DFT results

Calculations on monoclinic Ag₂ZnF₅ (space group Cc, #9) with r2SCAN yield a calculated non-polar reference's band gap of 0.48 eV.

Calculations on orthorhombic Ba₂AlSbSe₅ (space group Cmc2₁, #36) with r2SCAN+rVV10 yield a calculated non-polar reference's band gap of 0.56 eV.

With r2SCAN+rVV10, we obtain for orthorhombic C₅H₇O₂Tl (space group Iba2, #45) a calculated non-polar reference's band gap of 2.60 eV.

Calculations on AlVO4 (space group Pnc2) with r2SCAN yield a calculated non-polar reference's band gap of 0.86 eV.